Simulation summary

CaWO4 in I4_1/amd, #141 by r2SCAN => maximum polar-mode LO frequency ωLO 936 cm-1
Co5Ni3B4 in Amm2, #38 by PBEsol+DMFT => computed electronic band gap 0.00 eV
HfZr8Co2 in P-1 by r2SCAN => ħω_p 1.98 eV, rms electron group velocity at EF 1.85 ×10⁵ m/s, bulk resistivity × electron mean free path 25.1 ×10⁻¹⁶ Ω m², min. plasma freq. 1.80 eV, ωp,max 2.20 eV, ρλ along the most favorable axis 21.0 ×10⁻¹⁶ Ω m²
Mg2SSe in I4_1/amd, #141 by HSE06 => computed electronic band gap 3.19 eV
AuAsS in Pca21 by r²SCAN with spin–orbit coupling (remark: The undoped crystal's own electrons and holes change the coefficient by 10 μV/K or more up to 10¹⁸ per cm³ at 600 K and up to 10¹⁹ at 900 K, and the second set's often at heavier doping and lower temperature too. Those values hang on the gap, and on giving electrons and holes the same relaxation time. r2SCAN usually makes a gap too narrow. HSE06 gives these bands a gap of 0.84 eV) => electrical conductivity per relaxation time σ/τ of the undoped material at room temperature 0.00012 ×10¹⁸ per Ω m s, electrical conductivity per relaxation time σ/τ of the undoped material at 600 K 0.052 ×10¹⁸ per Ω m s, electrical conductivity per relaxation time σ/τ of the undoped material at 900 K 0.50 ×10¹⁸ per Ω m s
Be3Zn2SeTe4 in R3m, #160, -1.5% axial strain in the [11-20] direction by PET-MAD-S 1.6 (machine-learned potential) => energy difference ΔE with respect to the unstrained lattice 1.409 meV atom⁻¹, uniaxial stress σ (positive in tension) -1.293 GPa
Y2Pt5P2 in P4/mmm, #123 by PBEsol => frequency of the lowest Γ-point optical mode (negative values denote imaginary frequencies) 60.48 cm-1
SnS in P3m1, #156 by mBEEF (remark: doubtful: it includes the strain energy of another functional's geometry) => heat of formation -0.32 eV/atom; vs experiment: SnS (Pnma): formation enthalpy = -0.5182 eV/atom (298 K)